Rb3Ac3NpS8 (No. 166); r2SCAN+rVV10; effective density of valence states at 300 K: 4.2e+19 per cm³; distance to the next valence band of its spin: 0.07 eV; distance to the valence top of the other spin: 0.76 eV